Within PET-OMat-S (machine-learned potential), In3BSbAs3 [Amm2] is found to have a shear modulus (Hill average) of 28.60 GPa, a Young's modulus (Hill average) of 72.86 GPa, a Poisson's ratio (Hill average) of 0.274, a Vickers hardness (empirical estimate) of 4.319 GPa, a longitudinal speed of sound in a polycrystal of 4.096 km/s and a transverse speed of sound in a polycrystal of 2.287 km/s.

Within r2SCAN, Hf2FeAg [P4/mmm] is found to have an interband ε2 (3 eV) of 12 and an interband ε2 (5 eV) of 9.3.

Within r2SCAN, hexagonal hafnium palladium selenide Hf6PdSe2 [P-62m] is found to have a mean Bader charge (Hf) of 0.90 e, a mean Bader charge (Pd) of -2.09 e and a mean Bader charge (Se) of -1.65 e.

Within r2SCAN, rhombohedral intermetallic LaAu9Bi2 [R-3m] is found to have a quadrupole coupling size (Bi) of 138 MHz and a highest NQR line (Bi) of 23.0 MHz.

Within r2SCAN, monoclinic bismuth titanium oxide Bi2TiO5 [C2/c] is found to have an electron Frohlich coupling of 3.09, an electron polaron binding of 154 meV, an electron polaron mass of 1.9 m_e, a hole Frohlich coupling of 7.17 and a mean longitudinal polar phonon of 48 meV.

tetragonal intermetallic NiPt9Zn2 [P4/mmm] was studied in r2SCAN, where its plasma frequency equals 3.99 eV, its rms Fermi velocity equals 3.16 ×10⁵ m/s, its resistivity times mean free path equals 10.8 ×10⁻¹⁶ Ω m², its lowest plasma frequency equals 3.61 eV, its highest plasma frequency equals 4.17 eV and its resistivity times mean free path along best axis equals 9.87 ×10⁻¹⁶ Ω m².

Within r²SCAN, against HSE06's band edges, hydrogen at an interstitial site in monoclinic palladium selenide PdSe2 [C2/c] is found to have a defect's donor level, below the conduction-band bottom of 0.05 eV, a defect's deepest level, from the nearer band edge of 0.05 eV and a defect's acceptor level, above the valence-band top of 0.66 eV.

hexagonal intermetallic TiSn [P63/mmc] was studied in SOGGA (remark: doubtful: it relaxed to a cell whose proportions differ from the given one's by over 8%), where its lowest optical phonon at the zone centre (negative if imaginary) equals 117.7 cm⁻¹.

tetragonal YPtAsO [P4/nmm] was studied in r2SCAN, where its resistivity times mean free path along worst axis equals 414 ×10⁻¹⁶ Ω m².

Within HSE06, an aluminum-on-phosphorus antisite in monoclinic calcium aluminum phosphide Ca3Al2P4 [C2/c] (site 8f at 0.11 0.33 0.48) (remark: further charges may be stable) is found to have a transition level above valence band (+4/+3) of 0.22 eV, a transition level below conduction band (+4/+3) of 1.71 eV, a transition level above valence band (+3/+2) of 0.45 eV, a transition level below conduction band (+3/+2) of 1.48 eV, a transition level above valence band (+2/+1) of 0.50 eV and a transition level below conduction band (+2/+1) of 1.43 eV.

A gallium-on-sulfur antisite in orthorhombic yttrium gallium sulfide YGaS3 [Ama2] (site 4b at 0.25 0.07 0.71, in the growth that favours it most) was studied in r²SCAN+rVV10 with HSE06 band edges, where its formation energy with Fermi level at valence band top (charge +3) equals -1.59 eV, its formation energy with Fermi level at valence band top (charge +2) equals 0.00 eV, its formation energy with Fermi level at valence band top (charge +1) equals 0.89 eV, its formation energy with Fermi level at valence band top (charge -1) equals 5.05 eV, its formation energy with Fermi level at valence band top (charge -2) equals 7.55 eV and its formation energy with Fermi level at valence band top (charge -3) equals 10.66 eV.

Dilute-limit Mn incorporation in cubic nickel zinc antimonide NiZnSb [F-43m] was studied in r2SCAN (remark: it replaces Zn; with a chemical potential of -0.22 eV for the replaced atom), where its heat of solution from its element equals -0.52 eV.